Simulation summary

formula; symmetry; method; volume of the unit cell (6 atoms) [Å³]; volume per atom [Å³]
Mo1 Sn1 Te4; P3m1, no. 156; rVV10; 180.5; 30.08